DFT results

UW4C4 in No. 83 by r2SCAN -> V/N 12.3 Å3/atom
PtO2 in No. 166 by r2SCAN+rVV10 -> V/N 13.5 Å3/atom
Al3As2Sb in P31m by PET-OMat-S (machine-learned potential) -> V/N 25.6 Å3/atom
ordered Ti2Se2.5S0.5 in No. 12 by r2SCAN -> V/N 19.7 Å3/atom